Calculations on ZrRhCu2 [#59] (start: r²SCAN) with G0W0 from r2SCAN yield a G0W0 quasiparticle lifetime of electrons 2 eV above the Fermi level of 10.64 fs, a G0W0 electron inelastic mean free path at 2 eV of 2.6 nm, a hot-hole lifetime at 2 eV (G0W0) of 9.5 fs, a hole λ_inel (2 eV, G₀W₀) of 1.5 nm and a G0W0 electron inelastic mean free path at 5 eV of 0.9 nm.

Calculations on AgZn3 [P-6m2] with G0W0 from r2SCAN yield a G0W0 quasiparticle lifetime of electrons 2 eV above the Fermi level of 24.5 fs, a G0W0 electron inelastic mean free path at 2 eV of 30.2 nm, a G0W0 electron inelastic mean free path at 5 eV of 6.0 nm, a hot-hole lifetime at 2 eV (G0W0) of 13.7 fs and a hole λ_inel (2 eV, G₀W₀) of 17.5 nm.

Calculations on BiScSe2 [#166] with G0W0 from r2SCAN yield a G0W0 quasiparticle lifetime of electrons 2 eV above the Fermi level of 17.2 fs, a G0W0 electron inelastic mean free path at 2 eV of 6.7 nm, a G0W0 electron inelastic mean free path at 5 eV of 1.7 nm, a hot-hole lifetime at 2 eV (G0W0) of 17.2 fs and a hole λ_inel (2 eV, G₀W₀) of 5.8 nm.

With G0W0 from r2SCAN, we obtain for Y5SbTe4 [I4/mmm] a G0W0 quasiparticle lifetime of electrons 2 eV above the Fermi level of 3.8 fs, a G0W0 electron inelastic mean free path at 2 eV of 1.32 nm, a G0W0 electron inelastic mean free path at 5 eV of 0.6 nm, a hot-hole lifetime at 2 eV (G0W0) of 11.7 fs and a hole λ_inel (2 eV, G₀W₀) of 5.8 nm.

With G0W0 from r2SCAN, we obtain for Zn3GaAl4 [R3m] a G0W0 quasiparticle lifetime of electrons 2 eV above the Fermi level of 14.0 fs, a G0W0 electron inelastic mean free path at 2 eV of 17.3 nm, a G0W0 electron inelastic mean free path at 5 eV of 4.4 nm, a hot-hole lifetime at 2 eV (G0W0) of 13.2 fs and a hole λ_inel (2 eV, G₀W₀) of 15.5 nm.